Calculated properties

When Sc4Pt2PdLi (R-3m, no. 166) (at the lattice parameters of Sc4Pt2PdCu) is calculated with PBEsol+DMFT, the Sommerfeld constant is 16.576 mJ/(mol K²).
When MnPd5Pt2 (Pbam, no. 55) is calculated with DFT-r2SCAN, the E_above_hull is 11 meV per atom, the cohesive energy E_c is 4.61 eV per atom, the DOS(E_F) is 1.23 per eV per atom, the band value of the electronic specific heat coefficient is 23.20 mJ/(mol K²), the calculated density is 13.58 g cm⁻³ and the formation energy per atom including spin-orbit coupling is -0.228 eV per atom.